Simulation summary

crystal, symmetry, functional, Sommerfeld parameter γ [mJ/(mol K²)]
NbGeAs, No. 129, PBEsol+DMFT, 2.394